Computed values

Within r²SCAN with HSE06 band edges, the amorphous SiO2–Ni3Ir interface (remark: a learned potential made the glass; doubtful) is found to have a φ_Bp of 4.707 eV.
Within r²SCAN with HSE06 band edges, the amorphous SiO2–AlZr interface (remark: a learned potential made the glass; doubtful) is found to have a φ_Bp of 5.438 eV.